crystal & space group & method & result \\
\hline
TiRhPtIn & I-4m2 & r2SCAN & volume of the unit cell (Z = 2) 126.8 Å³; volume per atom 15.85 Å³ \\
GeTe & Cmcm & rev-vdW-DF2 & cell volume V 245.7 Å³; number of atoms in the cell 8 \\
Na2PtH3 & Immm & PBEsol & unit-cell volume (Z = 2) 150.8 Å³ \\
AuBi2Sr & P4/nmm & r2SCAN & unit cell volume 234.0 Å³; number of formula units Z 2; volume per atom 29.25 Å³ \\
IrO3Sc & R-3 & r2SCAN & unit cell volume (hexagonal axes) 338.7 Å³; number of atoms in the cell 30 \\
Ca2CdSb2 & Pnma & r2SCAN+rVV10 & volume of the unit cell (Z = 4) 585.6 Å³ \\
D03 Ta3W & - & PET-OMat-S (machine-learned potential) & unit cell volume (16 atoms) 282.4 Å³ \\
NbMoSe4 & Cm & PBE+D3(BJ) & unit cell volume (Z = 2) 241.2 Å³; volume per atom 20.10 Å³ \\
half-Heusler AsIrTi & - & r2SCAN & cell volume 205.4 Å³; number of atoms in the cell 12; volume per atom 17.12 Å³ \\
PtPd3GeSi3 & Pm & PBE & unit-cell volume 125.0 Å³; number of atoms in the cell 8 \\
CoAl3 & P4/mmm & EAM (force field) & cell volume 60.79 Å³; number of formula units Z 1; volume per atom 15.20 Å³ \\
FeMn2Nb3 & P4/mmm & r2SCAN & volume of the unit cell 85.86 Å³; number of formula units Z 1; volume per atom 14.31 Å³ \\
ordered ZnGe0.5Si0.5As2 & I-4 & r2SCAN+D3(BJ) & cell volume V (16 atoms) 346.2 Å³; volume per atom 21.64 Å³ \\
CdGa3Ni4 & R-3m & MACE-MPA-0 (machine-learned potential) & unit cell volume (hexagonal axes, 24 atoms) 317.3 Å³ \\
SiGe & P63/mmc & PBEsol & cell volume V (4 atoms) 71.21 Å³ \\
NbO4Pu & C2/c & r2SCAN & unit cell volume 315.4 Å³; number of atoms in the cell 24; volume per atom 13.14 Å³ \\